First-principles data

## triclinic LuO₂ [No. 2]
PBEsol results
unit cell volume: 111.3 Å³
number of formula units Z: 3

## orthorhombic Ba₂CdAs₂ [No. 72]
PET-OMat-S (machine-learned potential) results
unit cell volume: 673.8 Å³
number of formula units Z: 4

## cubic YGaO₃ [No. 221]
HSE06 results
unit cell volume: 54.56 Å³
number of formula units Z: 1

## orthorhombic Pt₂GeSi [No. 26]
PET-OMat-S (machine-learned potential) results
unit cell volume: 128.7 Å³
number of formula units Z: 2

## BaIrSiO6 [P312]
HSE12s results
unit cell volume (Z = 1): 121.9 Å³

## orthorhombic NiCu₃O₆ [No. 65]
CHGNet 0.3.0 (machine-learned potential) results
unit cell volume: 200.0 Å³
number of atoms in the cell: 20

## monoclinic Ca₄H₅(NH)(NH₂) [No. 12]
r2SCAN results
unit cell volume (56 atoms): 654.1 Å³

## rhombohedral Pd₆Se [No. 166]
mBEEF results
unit cell volume (hexagonal axes): 316.0 Å³
number of formula units Z: 3